First-principles data

monoclinic MnO₆Sr₂Ta (C2/m, monoclinic) / r²SCAN+U / ΔHf -3.09 eV atom⁻¹
KAgNpTe3 (Cmcm) / r²SCAN+rVV10 / ΔHf -0.99 eV atom⁻¹
cubic Br₆Na₂W (Fm3̄m, cubic) / MACE-MPA-0 (machine-learned potential) / ΔHf -1.02 eV atom⁻¹
hexagonal AgCN (silver cyanide) (P6mm, hexagonal) / RPA@r²SCAN / ΔHf 0.49 eV atom⁻¹; vs measured: AgCN (trigonal, R3m): formation enthalpy = 146 kJ/mol (298 K)
rhombohedral BiSb₃Te₆ (R3m, rhombohedral) / r²SCAN+rVV10 / ΔHf -0.17 eV atom⁻¹
rhombohedral Ca₂HoO₆Sb (R3, rhombohedral) / DFT-r2SCAN / ΔHf -2.94 eV atom⁻¹
eta-AuSn₄ (Ccce, orthorhombic) / r²SCANh / ΔHf 0.05 eV atom⁻¹; vs measured: AuSn4 (η, Aea2): formation enthalpy = -38.7 kJ/mol (273 K)
tetragonal MoScW₂ (P4/nmm, tetragonal) / DFT-PBEsol / ΔHf 0.01 eV atom⁻¹
triclinic Al₄As₂GaN₃ (P1, triclinic) / PET-MAD-S 1.6 (machine-learned potential) / ΔHf -0.79 eV atom⁻¹
monoclinic Ba₂In₃Zn (Cm, monoclinic) / vdW-DF-C09 (remark: doubtful: it includes the strain energy of another functional's geometry) / ΔHf -0.50 eV atom⁻¹
trigonal AgTe₄V₂ (P3m1, trigonal) / r²SCAN+rVV10 / ΔHf -0.30 eV atom⁻¹
monoclinic AgBO₂ (silver metaborate) (C2/m, monoclinic) / DFT (LDA) (remark: doubtful: it includes the strain energy of another functional's geometry) / ΔHf -1.68 eV atom⁻¹
monoclinic La₂Sc₃Sn₄ (P2₁/c, monoclinic) / DFT-r2SCAN / ΔHf -0.87 eV atom⁻¹
SbAs (Pbam) / r²SCAN+rVV10 / ΔHf 0.02 eV atom⁻¹
monoclinic BaCa₃F₄₀Ti₈ (Cm, monoclinic) / PBE0 / ΔHf -3.71 eV atom⁻¹
Mg5Zn3 (Cmmm) / DFT-r2SCAN / ΔHf -0.04 eV atom⁻¹